{"compound": "AgCuAl₂Te₄", "space_group": "I4̄2m", "system": "conduction-band electrons", "method": "HSE06 + SOC", "peak thermoelectric power factor per relaxation time at 300 K for a thermopower magnitude of 100 μV/K or more [×10¹⁰ W/(m K² s)]": 5.0, "peak thermoelectric power factor per relaxation time at 600 K for a thermopower magnitude of 100 μV/K or more [×10¹⁰ W/(m K² s)]": 18, "peak thermoelectric power factor per relaxation time at 900 K for a thermopower magnitude of 100 μV/K or more [×10¹⁰ W/(m K² s)]": 48}
{"compound": "NbRu₂Zn", "space_group": "Fm3̄m", "system": "under 10 GPa pressure", "method": "GGA-PBEsol", "frequency of the lowest Γ-point optical mode (negative values denote imaginary frequencies) [cm^-1]": 194.6}
{"compound": "ordered SnTe₀.₅Se₀.₃₇₅S₀.₁₂₅", "space_group": "R3̄m", "method": "r2SCAN+rVV10", "distance between the nearest tin and sulfur atoms [Å]": 2.95, "distance between the nearest tin and selenium atoms [Å]": 3.00, "distance between the nearest tin and tellurium atoms [Å]": 3.13}
{"compound": "Sr₂Sb₂O₂Te₃", "space_group": "C2/m", "method": "r2SCAN + SOC", "remark": "The undoped crystal's own electrons and holes change the coefficient by 10 μV/K or more up to 10¹⁹ per cm³ at 600 K and up to 10¹⁹ at 900 K, and the second set's often at heavier doping and lower temperature too. Those values hang on the gap, and on giving electrons and holes the same relaxation time. r2SCAN usually makes a gap too narrow. HSE06 gives these bands a gap of 0.53 eV", "undoped Seebeck coefficient along the second-best conducting direction at 600 K [uV/K]": 49}
{"compound": "monoclinic GaAlO₃", "system": "Mg_Ga", "method": "HSE", "remark": "further charges may be stable", "(0/1-) CTL above the VBM [eV]": 0.83, "(0/1-) CTL below the CBM [eV]": 4.36}
{"compound": "Ta₃B₄", "space_group": "Immm", "system": "Re_Ta (7-fold site), substitution level 1/15", "method": "vdW-DF-cx", "remark": "doubtful: it includes the strain energy of another functional's geometry", "energy of substitution [eV]": 1.53}
{"compound": "CaZnGa2Al", "space_group": "I-4m2", "method": "HSE", "bulk modulus B [GPa]": 63}
{"compound": "Ba₂LuBiAu₂Te₆", "space_group": "C2/m", "method": "r²SCAN", "conduction-band effective mass [m_e]": 0.33}
{"compound": "cubic perovskite CaVO₃", "method": "r²SCAN", "DOS within ~0.2 eV of EF [states/eV per atom]": 0.298, "spin polarization near the Fermi level [%]": 78.94, "largest single-site spin moment (m_max) [μB]": 0.980}
{"compound": "K₃BeF₅", "space_group": "I4/mcm", "method": "r²SCAN", "K 3p electron count per atom (filled states)": 6.0, "normalized first moment of the occupied K 3p projected density of states about the VBM [eV]": -9.98, "F 2p electron count per atom (filled states)": 5.7, "normalized first moment of the occupied F 2p projected density of states about the VBM [eV]": -1.64}
{"compound": "SrLaZnGa", "space_group": "F4̄3m", "method": "r²SCAN", "interband imaginary permittivity ε″ at 0.5 eV": 59, "interband imaginary permittivity ε″ at 0.75 eV": 53, "interband imaginary permittivity ε″ at 1 eV": 26, "interband imaginary permittivity ε″ at 1.25 eV": 18, "interband imaginary permittivity ε″ at 1.5 eV": 23, "interband imaginary permittivity ε″ at 2 eV": 27}
{"compound": "Ba₄Sn₃O₁₀", "space_group": "Cmce", "system": "tin-119 Mössbauer spectra", "method": "r²SCAN", "average isomer shift relative to CaSnO₃ or SnO₂ [mm/s]": 0.28}